Within r2SCAN, orthorhombic LiOsIr2 intermetallic (space group Imm2, No. 44) is found to have a cell volume V (Z = 2) of 109.0 Å³.
rhombohedral In2PbBr6 (indium lead bromide) (space group R3, No. 146) was studied in PET-MAD-S 1.6 (machine-learned potential), where its unit-cell volume (hexagonal axes, 27 atoms) equals 919.6 Å³.
Within r2SCAN+SOC, Sc3In2Al (space group P4/mmm) is found to have a unit cell volume of 127.6 Å³ and a number of formula units Z of 1.
Within r2SCAN+U, scheelite-type BaMoO4 (space group I41/a, No. 88) is found to have a cell volume of 402.5 Å³, a number of formula units Z of 4 and a volume per atom of 16.77 Å³.
Within HSE06, tetragonal K2WO4 (potassium tungsten oxide) (space group I-42m, No. 121) is found to have a cell volume V of 366.2 Å³, a number of atoms in the cell of 14 and a volume per atom of 26.16 Å³.
Within r2SCAN, cubic Cs6O (cesium oxide) (space group Fd-3m, No. 227) is found to have a unit cell volume of 5757 Å³ and a number of formula units Z of 8.
trigonal NiSeI (space group P3m1, No. 156) was studied in r2SCAN+rVV10, where its volume of the conventional unit cell equals 67.56 Å³ and its number of atoms in the cell equals 3.
trigonal Sc6C (scandium carbide) (space group P-31m, No. 162) was studied in MS0, where its cell volume (Z = 1) equals 158.0 Å³.
rhombohedral LuBi(BO3)2 (space group R-3, No. 148) was studied in r2SCAN, where its unit-cell volume (hexagonal axes, 30 atoms) equals 363.3 Å³.
orthorhombic TiAu5 intermetallic (space group Cmmm, No. 65) was studied in PBEsol, where its cell volume V equals 201.2 Å³ and its number of atoms in the cell equals 12.
cubic EuZr3O4F6 (space group Fm-3m, No. 225) was studied in PBE+U, where its unit cell volume (Z = 8) equals 1340 Å³.
Within N12, HfNbTi2N4 (space group I4/mmm) is found to have a volume of the unit cell of 161.1 Å³, a number of formula units Z of 2 and a volume per atom of 10.07 Å³.
rhombohedral Ca3ZnCoO6 (calcium zinc cobalt oxide) (space group R-3c, No. 167) was studied in r2SCAN+U, where its conventional cell volume (hexagonal axes) equals 748.4 Å³ and its number of formula units Z equals 6.
Within r2SCAN, cubic Li12CH16 (space group I-43m, No. 217) is found to have a conventional cell volume of 525.5 Å³, a number of formula units Z of 2 and a volume per atom of 9.060 Å³.
trigonal SiGe (space group P3m1, No. 156) was studied in r2SCAN, where its unit cell volume (8 atoms) equals 171.2 Å³ and its volume per atom equals 21.40 Å³.
Within SevenNet-0+D3(BJ) (machine-learned potential), monoclinic Bi4Te4SeS (space group P2/m, No. 10) is found to have a unit cell volume of 311.1 Å³ and a number of formula units Z of 1.